{"formula": "Mg2Pt5B (magnesium platinum boride)", "sg": "I4mm", "xc": "r²SCAN", "N_5d(E_F) of Pt in states/(eV·Pt atom)": 0.41, "N_2p(E_F) of B in states/(eV·B atom)": 0.15}
{"formula": "LuAuSi (lutetium gold silicide)", "sg": "P-6m2", "xc": "r2SCAN + SOC", "remark": "The undoped crystal's own electrons and holes change the coefficient by 10 μV/K or more up to 10²⁰ per cm³ at 300 K, up to 10²⁰ at 600 K and up to 10²¹ at 900 K, and the second set's often at heavier doping and lower temperature too. Those values, of which some even have their sign reversed, hang on the overlap, and on giving electrons and holes the same relaxation time. r2SCAN can close a real gap. HSE06 gives these bands no gap", "Seebeck coefficient α at room temperature without doping [μV/K]": -11, "Seebeck coefficient α at 600 K without doping [μV/K]": -18, "Seebeck coefficient α at 900 K without doping [μV/K]": -22}
{"formula": "Ba12Cl5F19", "sg": "P-62m", "xc": "r²SCAN", "remark": "signs depend on the cell's orientation", "Pockels coefficient r11 [pm/V]": 0.15}
{"formula": "Hf4CN3", "sg": "P-3m1", "xc": "MACE-MPA-0 (machine-learned potential)", "volume per atom [Å3/atom]": 12.0}
{"formula": "LiCa7Ge3H3", "sg": "Pnma", "case": "native germanium interstitial", "xc": "r2SCAN with HSE06 band edges", "luminescence band width at room temperature for capture of an electron by the defect with charge +1 [eV]": 0.28}
{"formula": "Ag2SnSSe2", "sg": "Cmc21", "xc": "r2SCAN+D3(BJ)-ATM", "remark": "doubtful: it includes the strain energy of another functional's geometry", "ΔH_f [eV per atom]": -0.30}
{"formula": "LiMoP2O7", "sg": "P21", "xc": "r2SCAN+U", "nearest-neighbour bond length d(P–O) [Å]": 1.51, "nearest-neighbour bond length d(Li–O) [Å]": 1.96, "nearest-neighbour bond length d(Mo–O) [Å]": 2.09}
{"formula": "K2PrBr5 (potassium praseodymium bromide)", "sg": "Pnma", "xc": "r2SCAN+rVV10", "V_zz at the K nucleus [×10²¹ V/m²]": 0.73, "η_Q(K)": 0.96, "absolute value of eQV_zz/h at the potassium nucleus [MHz]": 1.07, "highest pure quadrupole resonance frequency of potassium [MHz]": 0.612}
{"formula": "Ba2SmNbO6 (barium samarium niobium oxide)", "sg": "Fm-3m", "case": "(111) face, outermost layer half a layer of Sm, subsurface Ba, from the bulk band edges", "xc": "HSE", "remark": "4f levels left out", "valence band maximum below the vacuum level [eV]": 3.75}
{"formula": "Y2RuAuAl4 intermetallic", "sg": "Amm2", "xc": "r²SCAN", "η_Q(Ru)": 0.37}
{"formula": "tantalum(100) (Im-3m)/SrMg2Bi2(10-11) (P-3m1) stack, fit 3", "xc": "r2SCAN+rVV10", "minimum interfacial distance [Å]": 2.96, "dipole-induced potential shift at the interface [eV]": 1.13}
{"formula": "BaScO3", "sg": "Pm-3m", "case": "In substituting for Sc, 1 in 8", "xc": "r2SCAN+SOC", "remark": "doubtful: it includes the strain energy of another functional's geometry", "energy of substitution [eV]": 5.18}
{"formula": "Sr3Mg7Ag4 intermetallic", "sg": "C2/m", "xc": "r²SCAN", "bare plasma frequency ω_pl [eV]": 4.30, "rms band velocity at the Fermi level [×10⁵ m/s]": 5.74, "resistivity–mean free path product (ρλ) [×10⁻¹⁶ Ω m²]": 17.0, "min. plasma freq. [eV]": 3.32, "largest principal value of ω_p [eV]": 5.22, "ρλ along the most favorable axis [×10⁻¹⁶ Ω m²]": 12.3}
{"formula": "BaSrGa2Si2 (barium strontium gallium silicide)", "sg": "P-3m1", "xc": "r²SCAN", "unscreened Drude plasma energy [eV]": 3.61, "lowest principal unscreened plasma frequency [eV]": 2.52, "lowest plasmon energy [eV]": 12.02, "total solar absorptance of an opaque surface [%]": 59, "daylight transmittance of a 10 nm film [%]": 32, "width of the hyperbolic frequency range [eV]": 0.04}
{"formula": "MgCu2P4 (magnesium copper phosphide)", "sg": "Fddd", "xc": "r²SCAN", "G [GPa]": 44.6, "Young modulus [GPa]": 115, "negative ratio of transverse to axial strain": 0.29, "mass per unit volume [g/cc]": 3.94, "bulk modulus B [GPa]": 90.9, "universal anisotropy index (5G_V/G_R + K_V/K_R − 6)": 0.39}
{"formula": "HfO2 (hafnium oxide)", "sg": "Pca21", "case": "tantalum dopant on a hafnium site paired with a lanthanum dopant on a hafnium site", "xc": "r²SCAN", "remark": "some electrons of La_Hf–Ta_Hf(-6) may be the host's own; La_Hf–Ta_Hf(-6) may not be converged; some electrons of Ta_Hf(-5) may be the host's own; Ta_Hf(-5) may not be converged", "complex binding energy (positive if bound) for (La_Hf–Ta_Hf) (q = -6) from La_Hf (q = -1) + Ta_Hf (q = -5) [eV]": -0.26}
{"formula": "4H-SiC", "case": "interstitial fluorine paired with antisite carbon on the silicon sublattice", "xc": "HSE", "remark": "the host may rearrange around C_Si–F_i(0); C_Si–F_i can rearrange into a lower defect", "complex binding energy (positive if bound) for neutral defects [eV]": 1.22}
{"formula": "ErOs2Si2 (erbium osmium silicide)", "sg": "I4/mmm", "case": "recoil-free γ-ray resonance absorption by osmium-189", "xc": "r²SCAN", "Os Mössbauer isomer shift with respect to the ¹⁸⁹Ir source [mm/s]": 0.18}
{"formula": "Fe5PdGa6 intermetallic", "sg": "Immm", "case": "(100) face", "xc": "r²SCAN", "work function φ [eV]": 4.52}
{"formula": "interface between indium bismuthide and germanium(111)", "xc": "r²SCAN", "interfacial energy [J/m²]": 0.44}
{"formula": "Li6MgBr2Cl6", "sg": "Fm-3m", "xc": "r²SCAN", "electron effective mass m* [m_0]": 0.43}
{"formula": "HfTaMo intermetallic", "sg": "Imma", "xc": "r²SCAN", "absorptive part of the interband relative permittivity at 0.5 eV": 56, "absorptive part of the interband relative permittivity at 0.75 eV": 48, "absorptive part of the interband relative permittivity at 1 eV": 40, "absorptive part of the interband relative permittivity at 1.25 eV": 36, "absorptive part of the interband relative permittivity at 1.5 eV": 29, "absorptive part of the interband relative permittivity at 2 eV": 32}
{"formula": "RbGeI3", "sg": "P212121", "xc": "r2SCAN+rVV10", "nearest-neighbour bond length d(Ge–I) [Å]": 2.83, "nearest-neighbour bond length d(Rb–I) [Å]": 3.70}
{"formula": "SrMg2In2 intermetallic", "sg": "I4/mmm", "xc": "r²SCAN", "real dielectric function ε_1(633 nm)": -12, "ε_2 at 633 nm": 20}